Simulation summary

TiCl3 in C2/m by r²SCAN+U+rVV10 → cell volume (Z = 4) 387.5 Å³, volume per atom 24.22 Å³